When WMn2Al (Fm-3m) is calculated with DFT (PBE), the unit-cell volume (Z = 4) is 204.6 Å³. When tetragonal ZnRhSi2 (P4/nmm) is calculated with DFT-LDA, the unit cell volume (Z = 2) is 112.2 Å³. We ran MACE-MPA-0 (machine-learned potential) on rhombohedral InAlAsSb (R3m) and found that its unit cell volume (hexagonal axes) is 354.9 Å³ and its number of atoms in the cell is 12. When rhombohedral EuCO3 (R-3c) is calculated with DFT (r2SCAN), the volume of the unit cell (hexagonal axes) is 428.1 Å³, the number of atoms in the cell is 30 and the volume per atom is 14.27 Å³. When cubic MgSO4 (F-43m) is calculated with PET-OMAD-S (machine-learned potential), the conventional cell volume (24 atoms) is 480.1 Å³. We ran AM05 on trigonal SnZn3O4 (P3m1) and found that its unit cell volume is 106.3 Å³ and its number of atoms in the cell is 8. We ran revTPSS on calcite-type InBO3 (R-3c) and found that its unit-cell volume (hexagonal axes, Z = 6) is 321.5 Å³. We ran rev-vdW-DF2 on trigonal PtWSe4 (P3m1) and found that its unit cell volume (6 atoms) is 129.8 Å³. When SrGaAsO (P63mc) is calculated with DFT (r2SCAN), the cell volume (Z = 2) is 165.9 Å³. When CsPbI3 (P4/mbm) is calculated with PET-OMat-S+D3(BJ) (machine-learned potential), the unit cell volume is 480.1 Å³ and the number of formula units Z is 2. When hexagonal Mo2ZnC (P-6m2) is calculated with hybrid DFT (HSE06), the unit cell volume is 51.62 Å³, the number of formula units Z is 1 and the volume per atom is 12.91 Å³. We ran DFT (r2SCAN) on ThCN (C2/m) and found that its unit cell volume (Z = 4) is 203.6 Å³ and its volume per atom is 16.96 Å³. We ran r2SCAN+U on MoIBr2 (Cmcm) and found that its volume of the unit cell (16 atoms) is 574.9 Å³. We ran DFT (r2SCAN) on Eu4Mg3H14 (P-62m) and found that its volume of the conventional unit cell is 249.1 Å³ and its number of formula units Z is 1. When Re2VS4Se2 (P3m1) is calculated with rev-vdW-DF2, the unit cell volume is 173.2 Å³ and the number of atoms in the cell is 9. We ran DFT (PBEsol) on tetragonal SnSb (P4/mmm) and found that its volume of the unit cell (2 atoms) is 56.59 Å³ and its volume per atom is 28.30 Å³.